First-principles data

Calculations on In₃AlPAs₃ in Pmm2, orthorhombic with DFT (LDA) yield a conventional cell volume of 201.9 Å³ and a number of formula units Z of 1.
Calculations on Y4In2O9 in Cm with SevenNet-l3i5 (machine-learned potential) yield a conventional cell volume (Z = 2) of 412.6 Å³.
Calculations on Ca₂H₂BrI in P4mm, tetragonal with HSEsol yield a conventional cell volume of 127.5 Å³ and a number of atoms in the cell of 6.
Calculations on BiSbV2O8 in P2 with r2SCAN+D3(BJ)-ATM yield a cell volume V of 186.0 Å³ and a number of atoms in the cell of 12.
With DFT (PBEsol), we obtain for NbRhCo₂ in P4/mmm, tetragonal a unit cell volume of 49.85 Å³ and a number of atoms in the cell of 4.
Calculations on Co₂NiIn₃ in P3̄m1, trigonal with DFT (PBE) yield a volume of the conventional unit cell of 93.23 Å³ and a number of atoms in the cell of 6.
Calculations on AlLaCu in P4/nmm, tetragonal with optB88-vdW yield a cell volume of 127.7 Å³ and a number of atoms in the cell of 6.
Calculations on Ti₄Ru₃Ag in Pmmm, orthorhombic with PET-OMat-S (machine-learned potential) yield a unit cell volume (8 atoms) of 121.9 Å³.
With DFT (r2SCAN), we obtain for fluorite-type MgF₂ a unit cell volume (12 atoms) of 118.4 Å³ and a volume per atom of 9.869 Å³.
With DFT (PBEsol), we obtain for HfO₂ in P4/nbm, tetragonal a volume of the conventional unit cell (12 atoms) of 130.4 Å³.
With DFT (PBEsol), we obtain for WMoSe₆ in P4mm, tetragonal a cell volume V of 263.4 Å³, a number of formula units Z of 1 and a volume per atom of 32.92 Å³.
Calculations on Sr₂TeSe₅ in Cmm2, orthorhombic with r2SCAN+rVV10 yield a volume of the unit cell of 425.7 Å³ and a number of formula units Z of 2.
With MS0, we obtain for La₃Ga₂ in I4/mmm, tetragonal a unit cell volume of 274.7 Å³ and a number of formula units Z of 2.
Calculations on Bi4Se3 in R-3m with GFN1-xTB (tight binding) yield a volume of the conventional unit cell (hexagonal axes) of 1164 Å³ and a number of atoms in the cell of 42.
With DFT (PBEsol), we obtain for L10 ZnPd in P4/mmm, tetragonal a cell volume (Z = 1) of 27.46 Å³ and a volume per atom of 13.73 Å³.
With PET-MAD-S 1.6 (machine-learned potential), we obtain for 18R-ZnS in R3m a cell volume V (hexagonal axes) of 705.4 Å³ and a number of formula units Z of 18.